Calculated properties

Crystal & Space group & System & Method & Remark & Result \\
\hline
Ruddlesden–Popper BaIn2La2O7 & - & substitutional K impurity at the Ba site & r²SCAN with HSE06 band edges & further charges may be stable & trap level Et − Ev (0/−) 0.60 eV; trap depth Ec − Et (0/−) 3.48 eV \\
Hg2ZnTe3 & Cc & Dy on Hg's site, site 4a at 0 0.08 0 & r²SCAN+rVV10 with HSE06 band edges & 4f levels left out & trap level Et − Ev (+/0) 0.66 eV; trap depth Ec − Et (+/0) 0.00 eV \\